compound; space group; system; method; remark; result
KMg₄PAs₂; P4/mmm; -; OFR2; -; directional harmonic mean hole mass ⟨1/mh*⟩⁻¹ 0.635 m_0
Cs₄ZnSb₂; R-3m; -; r2SCAN meta-GGA; -; directional harmonic mean hole mass ⟨1/mh*⟩⁻¹ 1.349 m_0
Ca₃MgAsSe₂Cl; Immm; -; WC; -; directional harmonic mean hole mass ⟨1/mh*⟩⁻¹ 0.485 m_0
CaSnO2; Pmmn; -; LDA (VWN); -; directional harmonic mean hole mass ⟨1/mh*⟩⁻¹ 0.804 m_0
K₄NaLiB₂P₄; Cm; at 3 GPa; r2SCAN meta-GGA; -; "directional harmonic mean hole mass ⟨1/mh*⟩⁻¹ 1.074 m_0; median optical excitation energy 4.711 eV"
SbAlCl6; C2/m; -; r2SCAN+D3(BJ); -; directional harmonic mean hole mass ⟨1/mh*⟩⁻¹ 1.988 m_0
Ba₂Lu₂O₅; Ima2; -; r2SCAN meta-GGA; doubtful; directional harmonic mean hole mass ⟨1/mh*⟩⁻¹ 0.899 m_0
Cs₂CdGeTe₄; I-42m; -; r2SCAN meta-GGA; -; directional harmonic mean hole mass ⟨1/mh*⟩⁻¹ 0.575 m_0
Pb₂GeSSe₂; Imm2; -; DFT-LDA; doubtful: the gap is so narrow that the bands may be inverted; directional harmonic mean hole mass ⟨1/mh*⟩⁻¹ 0.130 m_0
RbBaSb; P4/nmm; -; DFT (PBEsol); doubtful; directional harmonic mean hole mass ⟨1/mh*⟩⁻¹ 1.117 m_0
MgZnTe₂; Pm; -; DFT (PBEsol); -; directional harmonic mean hole mass ⟨1/mh*⟩⁻¹ 0.333 m_0
RbCuH₂; Fd-3m; -; DFT (PBEsol); -; "directional harmonic mean hole mass ⟨1/mh*⟩⁻¹ 0.685 m_0; modulus of rigidity (Hill average) 24.58 GPa; Young's modulus (Voigt–Reuss–Hill average) 61.54 GPa; Poisson's ratio (Voigt–Reuss–Hill average) 0.252; longitudinal acoustic velocity (polycrystalline average) 4.122 km/s; aggregate shear-wave velocity VS 2.373 km/s"
Cs4RbCuSb2; R-3m; -1% uniaxial strain along [1-100]; r2SCAN meta-GGA; doubtful; directional harmonic mean hole mass ⟨1/mh*⟩⁻¹ 1.014 m_0
B₄PN₃; Imm2; -; r2SCAN+rVV10; -; "directional harmonic mean hole mass ⟨1/mh*⟩⁻¹ 0.770 m_0; maximum phonon frequency at Γ (simulation cell) 1299 1/cm"
TlZnInI₂Br₄; C2; -; r2SCAN meta-GGA; -; directional harmonic mean hole mass ⟨1/mh*⟩⁻¹ 0.803 m_0
ZrMo2O8; P-3m1; +2% uniaxial strain along [1-100]; r2SCAN+D3(BJ); doubtful: it relaxed to a cell whose proportions differ from the given one's by over 8%; "directional harmonic mean hole mass ⟨1/mh*⟩⁻¹ 2.876 m_0; total energy per atom referenced to zero strain 1.443 meV per atom; uniaxial stress (tension positive) 1.403 GPa"
H₃PO₄; Cm; -; mTASK; doubtful; directional harmonic mean hole mass ⟨1/mh*⟩⁻¹ 4.184 m_0
MgAg2SiSe4; I-4; -; r2SCAN+rVV10; -; directional harmonic mean hole mass ⟨1/mh*⟩⁻¹ 0.964 m_0
In5GaP4As2; Cm; -; r2SCAN meta-GGA; -; directional harmonic mean hole mass ⟨1/mh*⟩⁻¹ 0.135 m_0
ScB4Sb5; I-4; -; DFT (PBEsol); -; directional harmonic mean hole mass ⟨1/mh*⟩⁻¹ 0.398 m_0
Li2GeSe2Te; Imm2; -; optB88-vdW; -; directional harmonic mean hole mass ⟨1/mh*⟩⁻¹ 0.463 m_0
CsK₅As₂; P3m1; -; r2SCAN meta-GGA; doubtful; directional harmonic mean hole mass ⟨1/mh*⟩⁻¹ 1.967 m_0
YHfNO₂; I2₁2₁2₁; -; HSE06 hybrid DFT; -; directional harmonic mean hole mass ⟨1/mh*⟩⁻¹ 0.964 m_0
MgBi₂O₄; C2/m; at 1.5 GPa; HSE06 hybrid DFT; doubtful; directional harmonic mean hole mass ⟨1/mh*⟩⁻¹ 0.901 m_0